compound  space group  method  remark  result
BaCaSiO₄  P3m1  r2SCAN  -  magnetic moment 0.00 μB per formula unit
Ce₃Al  P6₃/mmc  optB88-vdW  -  magnetic moment 2.25 μB/formula unit
Ag₂Ni₂Si₂O₇  Ama2  r2SCAN  another spin order may be lower  total spin moment per formula unit 4.00 μB
TaCo₃  Fmmm  LAK  another spin order may be lower  net magnetic moment 3.34 μB per formula unit
GdPtBi  F4̄3m  r2SCAN  other calculations of this phase find no net moment  magnetic moment 7.01 μB/formula unit
Cs₂NaIrH₆  Fm3̄m  PBE  -  total magnetic moment 0.00 μB/formula unit
Co₂Cu₄AgMg  Pmm2  r2SCAN  another spin order may be lower  total spin moment 3.29 μB per formula unit
Ba₃MgN  P6₃/mmc  r2SCAN+rVV10  -  magnetic moment per formula unit 0.27 μB
Sc₄NiIr₂  I4/mmm  r2SCAN  -  magnetic moment 0.00 μB/formula unit
NaHf₂Ta₄Bi₂  Amm2  r2SCAN  -  net moment per formula unit 0.00 μB
gadolinium orthoferrite  Pnma  PBE0  in its own antiferromagnetic order  magnetic moment per formula unit 0.00 μB
BaLu₂O₄  Pnma  PBE0  -  total magnetic moment 0.00 μB/formula unit
Nb₂Co₁₂P₇  P6̄  r2SCAN  -  magnetic moment 9.79 μB per formula unit
ZrNb2Mn8Al  P3m1  PBE  doubtful; another spin order may be lower  magnetic moment 1.09 μB per formula unit
Fe2MnGa  Fm-3m  r2SCAN0  in its own antiferromagnetic order  magnetic moment 0.00 μB per formula unit
Y3Sb  P42/n  r2SCAN  the magnetic order is undecided  net moment 0.00 μB per formula unit